Calculated properties

Task: estimate the r2SCAN result for the (110) surface of HfNbSi (space group P4/nmm).
Answer: surface energy γ 2.3 J m-2

Task: estimate the r2SCAN+rVV10 result for the (11-20) surface of phenacite (Be₂SiO₄).
Answer: surface energy γ 2.0 J m-2

Task: estimate the PBEsol result for the (10-10) surface of NdVGe₃ (space group P6₃/mmc).
Answer: surface energy γ 1.1 J m-2

Task: estimate the r2SCAN result for the (001) surface of ReGaGe (space group I4mm).
Answer: surface energy γ 1.8 J m-2

Q: What does r2SCAN+rVV10 give for the (111) surface of Be2C (space group Fm-3m)?
A: The surface energy γ is 1.7 J m-2.

Task: estimate the r2SCAN result for the (110) surface of FeTa2O6 (space group P42/mnm).
Answer: surface energy γ 1.0 J m-2

Task: estimate the HSE06 result for the (110) surface of Zr₃RhN (space group Cmcm) (6.2 Å slab) (remark: doubtful: it includes the strain energy of another functional's geometry).
Answer: surface energy γ 2.1 J m-2

Q: What does r2SCAN give for the (211) surface of bcc Cr (terminated by Cr over Cr)?
A: The surface energy γ is 2.9 J m-2.
Measurements on Cr (bcc, Im-3m) find a mean surface energy of 2.2 J/m².

Q: What does r2SCAN give for the (010) surface of Y₂Ti₃Si₄ (space group P2₁/c) (terminated by YTi over Si)?
A: The surface energy γ is 2.0 J m-2.

Q: What does vdW-DF3-opt1 give for the (10-11) surface of MgNi6Ge6 (space group P6/mmm) (11.4 Å film) (remark: doubtful: it includes the strain energy of another functional's geometry)?
A: The surface energy γ is 1.3 J m-2.

Task: estimate the r2SCAN result for the (101) surface of Ti₂MnGa (space group P4/mmm) (terminated by half a layer of Mn over Ti).
Answer: surface energy γ 2.4 J m-2

Task: estimate the r2SCAN result for the (001) surface of CuSbTe (space group Pbcn).
Answer: surface energy γ 0.3 J m-2

Q: What does r2SCAN give for the (001) surface of PdVB₅P₆O₂₆ (space group P2)?
A: The surface energy γ is 1.1 J m-2.

Q: What does r2SCAN give for the (010) surface of YNi₅Zn₇ (space group Imm2) (spin polarization neglected)?
A: The surface energy γ is 1.5 J m-2.

Q: What does r2SCAN give for the (0001) surface of Ce4Os7 (space group P-3m1)?
A: The surface energy γ is 0.7 J m-2.

Q: What does vdW-DF2 give for the (010) surface of Y3FeAg (space group P21/m) (3.8 Å film) (remark: doubtful: it includes the strain energy of another functional's geometry)?
A: The surface energy γ is 1.0 J m-2.

Q: What does r2SCAN give for the (100) surface of Zr3Sb (space group I-4) (ending in Zr over Sb)?
A: The surface energy γ is 1.6 J m-2.

Q: What does r2SCAN give for the (010) surface of Mn8Si2B3 (space group Pmmn)?
A: The surface energy γ is 2.1 J m-2.

Task: estimate the EAM (force field) result for the (11-20) surface of Co₂NiAl₃ (space group P3m1) (4.0 Å slab).
Answer: surface energy γ 2.6 J m-2

Q: What does r2SCAN give for the (0001) surface of Ta₂PdC (space group P-3m1)?
A: The surface energy γ is 1.1 J m-2.

Q: What does r2SCAN+U give for the (10-14) surface of calcite-type CrBO₃ (terminated by O over CrBO)?
A: The surface energy γ is 1.2 J m-2.

Q: What does r2SCAN+rVV10 give for the (100) surface of Bi2OF4 (space group C2/c)?
A: The surface energy γ is 0.5 J m-2.

Q: What does r2SCAN give for the (100) surface of NaBaScMoO6 (space group F-43m)?
A: The surface energy γ is 1.0 J m-2.

Task: estimate the r2SCAN result for the (10-1) surface of NbAs₂ (space group C2/m) (terminated by As over As and Nb).
Answer: surface energy γ 1.1 J m-2

Task: estimate the MACE-MPA-0 (machine-learned potential) result for the (001) surface of FeNi₂ (space group I4₁/amd) (10.5 Å slab).
Answer: surface energy γ 2.9 J m-2

Q: What does r2SCAN give for the (111) surface of Li2NiAl (space group F-43m) (no spin)?
A: The surface energy γ is 0.8 J m-2.

Q: What does PBEsol give for the (100) surface of CsHg2GaSe4 (space group I222) (13.3 Å film)?
A: The surface energy γ is 0.3 J m-2.

Q: What does r2SCAN+rVV10 give for the (10-11) surface of Cs₆K₃AlSb₄ (space group P6₃/mmc) (terminated by half a layer of K over half a layer of Sb, half a layer of K and Cs)?
A: The surface energy γ is 0.3 J m-2.

Q: What does r2SCAN give for the (102) surface of CoTa₂O₇ (space group I-4m2)?
A: The surface energy γ is 1.0 J m-2.

Task: estimate the r2SCAN result for the (100) surface of Sc₂RuAg₃ (space group P4/mmm) (terminated by half a layer of RuAg₂ over Sc₂Ag).
Answer: surface energy γ 1.6 J m-2

Task: estimate the r2SCAN+rVV10 result for the (11-20) surface of Ca₂Cu₂AsSb (space group P-6m2) (8.6 Å slab).
Answer: surface energy γ 1.1 J m-2

Q: What does r2SCAN give for the (100) surface of Ti7TaC8 (space group Fm-3m)?
A: The surface energy γ is 1.8 J m-2.